Simulation summary

Within r²SCAN, monoclinic U<sub>2</sub>SiAs (space group C2/m, No. 12) is found to have a unit cell volume (16 atoms) of 375.0 Å³.

Within PBEsol, TiNb2Mo9 (space group Immm) is found to have a cell volume V (24 atoms) of 374.8 Å³ and a volume per atom of 15.62 Å³.

Within PBEsol, rhombohedral Sc<sub>2</sub>MgPo<sub>2</sub>Te<sub>2</sub> (space group R-3m, No. 166) is found to have a cell volume (hexagonal axes) of 620.1 Å³ and a number of formula units Z of 3.

Within r2SCAN+rVV10, SnSF2 (space group P1) is found to have a unit cell volume of 1192 Å³, a number of atoms in the cell of 60 and a volume per atom of 19.87 Å³.

Within AM05, tetragonal SnSi<sub>3</sub>O<sub>8</sub> (space group P-4, No. 81) is found to have a unit cell volume of 201.5 Å³ and a number of formula units Z of 1.

Within PET-OMat-S (machine-learned potential), orthorhombic Fe<sub>9</sub>Mo<sub>3</sub>Co<sub>2</sub> (space group Amm2, No. 38) is found to have a unit-cell volume of 343.6 Å³, a number of formula units Z of 2 and a volume per atom of 12.27 Å³.

Within SevenNet-0 (machine-learned potential), triclinic SrAu<sub>2</sub>GeS<sub>2</sub>Se<sub>2</sub> (space group P1, No. 1) (remark: doubtful: it relaxed to a cell whose proportions differ from the given one's by over 8%) is found to have a unit cell volume of 492.2 Å³ and a number of formula units Z of 2.

Within r²SCAN, AuAg (space group P-3m1) is found to have a unit cell volume (Z = 2) of 69.57 Å³.

Li13Si3 (space group P2/m) was studied in PBE, where its volume of the conventional unit cell (16 atoms) equals 245.1 Å³ and its volume per atom equals 15.32 Å³.

trigonal NbMoSe<sub>2</sub>Te<sub>2</sub> (space group P3m1, No. 156) was studied in r2SCAN+rVV10, where its volume of the conventional unit cell (Z = 1) equals 144.3 Å³.

Within r²SCAN, tetragonal Ba<sub>2</sub>BiVN<sub>4</sub> (space group P4mm, No. 99) is found to have a unit cell volume of 144.3 Å³ and a number of formula units Z of 1.

Within PBE0, CdFe<sub>2</sub>O<sub>4</sub> spinel ferrite is found to have a conventional cell volume (56 atoms) of 660.8 Å³.

Within PET-OMat-S (machine-learned potential), orthorhombic ZrNbTi<sub>2</sub>N<sub>4</sub> (space group Pmm2, No. 25) is found to have a unit-cell volume (Z = 1) of 84.54 Å³.

monoclinic BaSc<sub>6</sub>Zr<sub>3</sub>C<sub>6</sub> (space group C2/m, No. 12) was studied in r²SCAN, where its unit cell volume equals 716.2 Å³ and its number of atoms in the cell equals 32.

Within HSE06, orthorhombic BeSiO<sub>3</sub> (space group Ibam, No. 72) is found to have a cell volume V (Z = 8) of 424.4 Å³ and a volume per atom of 10.61 Å³.

Within r2SCAN+rVV10, Ag2ZnCoS3 (space group Pm) is found to have a conventional cell volume of 1227 Å³ and a number of formula units Z of 10.